Simulation summary

compound & space group & case & theory & remark & result \\
\hline
SrAg2Ga & R-3m, no. 166 & +0.8% axial strain in the [1-100] direction & SevenNet-0 (machine-learned potential) & - & softest optical mode frequency at q = 0 (negative if unstable) 54.11 cm⁻¹ \\
ordered Mg0.5Hg0.25Zn0.25Se & P-4m2, no. 115 & - & GGA-PBEsol & - & softest optical mode frequency at q = 0 (negative if unstable) 24.93 cm⁻¹ \\
ordered Sn0.3Si0.7 & I-4m2, no. 119 & - & GGA-PBEsol & - & softest optical mode frequency at q = 0 (negative if unstable) 29.59 cm⁻¹ \\
TlCdRhCl6 & P312, no. 149 & +1% (10-10) biaxial strain, out-of-plane dimension fixed & r²SCAN & - & softest optical mode frequency at q = 0 (negative if unstable) 31.13 cm⁻¹ \\
InAl2P2As & P3m1, no. 156 & - & GGA-PBEsol & - & softest optical mode frequency at q = 0 (negative if unstable) 54.40 cm⁻¹; ε_∞ (isotropic average) 9.607; long-wavelength index of refraction (isotropic average) 3.100 \\
CsKWO2F4 & Cm, no. 8 & biaxially strained by +3% in the (001) plane & r²SCAN & - & softest optical mode frequency at q = 0 (negative if unstable) 31.99 cm⁻¹; ε_∞ (isotropic average) 2.361; long-wavelength index of refraction (isotropic average) 1.536 \\
Ga2Se2S & Cm & -1.5% biaxial strain in the (100) plane & r2SCAN+D3(BJ) & - & softest optical mode frequency at q = 0 (negative if unstable) 36.30 cm⁻¹ \\
Mg3BeS2Se2 & R3m, no. 160 & - & LDA & - & softest optical mode frequency at q = 0 (negative if unstable) 32.57 cm⁻¹; ε_∞ (isotropic average) 4.843; long-wavelength index of refraction (isotropic average) 2.201; double refraction (n_e − n_o) -0.019 \\
ordered Cd0.2Hg0.6Zn0.2Te & Imm2, no. 44 & at a pressure of 2 GPa & GGA-PBEsol & - & softest optical mode frequency at q = 0 (negative if unstable) 14.08 cm⁻¹ \\
InSnF5 & Immm, no. 71 & +1.5% (001) biaxial strain, out-of-plane dimension fixed & GGA-PBEsol & - & softest optical mode frequency at q = 0 (negative if unstable) 19.40 cm⁻¹; ε_∞ (isotropic average) 2.758; long-wavelength index of refraction (isotropic average) 1.661 \\
HfMnRu2 & P4/mmm & on the lattice of NbMnRu2 & MACE-MPA-0 (machine-learned potential) & - & softest optical mode frequency at q = 0 (negative if unstable) 129.9 cm⁻¹ \\
CdIn2Te2Se2 & C2 & - & HSE & - & softest optical mode frequency at q = 0 (negative if unstable) 49.32 cm⁻¹ \\
Ni2AuCd & P4/mmm, no. 123 & -1% axial strain in the [100] direction & PET-MAD-S 1.6 (machine-learned potential) & - & softest optical mode frequency at q = 0 (negative if unstable) 96.54 cm⁻¹ \\
indium(I) bromide & Cmcm, no. 63 & - & GGA-PBEsol & - & softest optical mode frequency at q = 0 (negative if unstable) 22.93 cm⁻¹ \\
LiBiOSe & P4/nmm & - & r2SCAN+D3(BJ) & - & softest optical mode frequency at q = 0 (negative if unstable) 39.54 cm⁻¹; ε_∞ (isotropic average) 7.783; long-wavelength index of refraction (isotropic average) 2.790 \\
CaMg2Ga2N4 & Cm, no. 8 & - & r²SCAN & - & softest optical mode frequency at q = 0 (negative if unstable) 111.3 cm⁻¹; ε_∞ (isotropic average) 5.433; long-wavelength index of refraction (isotropic average) 2.331 \\
CuNbO3 & C2/m, no. 12 & +2% (001) biaxial strain, out-of-plane dimension fixed & MACE-MPA-0+D3(BJ) (machine-learned potential) & - & softest optical mode frequency at q = 0 (negative if unstable) 35.11 cm⁻¹ \\
Ga3Al2P3N2 & R3m & - & r²SCAN & - & softest optical mode frequency at q = 0 (negative if unstable) 63.67 cm⁻¹ \\
YZn2Ge & P4/mmm, no. 123 & - & LDA & - & softest optical mode frequency at q = 0 (negative if unstable) 84.57 cm⁻¹ \\
K4PdP2S8 & P-1 & - & GGA-PBEsol & - & softest optical mode frequency at q = 0 (negative if unstable) 42.72 cm⁻¹ \\
LaNb2Ru3 & P4/mmm, no. 123 & - & r²SCAN & - & softest optical mode frequency at q = 0 (negative if unstable) 59.08 cm⁻¹ \\
Cs3InP2 & Ibam, no. 72 & - & r²SCAN & - & softest optical mode frequency at q = 0 (negative if unstable) 33.18 cm⁻¹ \\
MoSi2-type Cr2Al & - & +2% strain along [100], no Poisson relaxation & LDA & - & softest optical mode frequency at q = 0 (negative if unstable) 223.2 cm⁻¹ \\
NbVFe & Imma, no. 74 & biaxially strained by -1.2% in the (010) plane & GGA-PBEsol & - & softest optical mode frequency at q = 0 (negative if unstable) 118.8 cm⁻¹ \\
TaNb2Au6 & R-3m, no. 166 & at a pressure of 8 GPa & PET-MAD-S 1.6 (machine-learned potential) & - & softest optical mode frequency at q = 0 (negative if unstable) 48.38 cm⁻¹ \\
Zr2AuCu & P4/mmm & - & GGA-PBEsol & - & softest optical mode frequency at q = 0 (negative if unstable) 61.98 cm⁻¹ \\
YZr2Al6 & P6/mmm, no. 191 & - & GGA-PBEsol & - & softest optical mode frequency at q = 0 (negative if unstable) 130.0 cm⁻¹ \\
ordered MoSSe0.5Te0.5 & Cm, no. 8 & biaxially strained by +2% in the (100) plane & PET-OMAD-S+D3(BJ) (machine-learned potential) & - & softest optical mode frequency at q = 0 (negative if unstable) 127.6 cm⁻¹ \\
L10 VPt & - & - & LDA & - & softest optical mode frequency at q = 0 (negative if unstable) 178.4 cm⁻¹ \\
RbNaZnF6 & P312, no. 149 & - & r²SCAN & doubtful: a missing or small moment may come from starting with too little spin, or none & softest optical mode frequency at q = 0 (negative if unstable) 16.16 cm⁻¹ \\
ZrAl & Cmcm, no. 63 & keeping the ZrSi lattice & r²SCAN & - & softest optical mode frequency at q = 0 (negative if unstable) 147.3 cm⁻¹ \\
Rb2LiIrO6 & Fm-3m & - & GGA-PBEsol & - & softest optical mode frequency at q = 0 (negative if unstable) 108.4 cm⁻¹; photon energy at which the absorption coefficient reaches 10 μm⁻¹ 1.116 eV; optical reflectivity at a wavelength of 589 nm 56.26 %; refractive index at 589 nm 2.053; k (589 nm) 3.075; refractive index at 193 nm 2.055 \\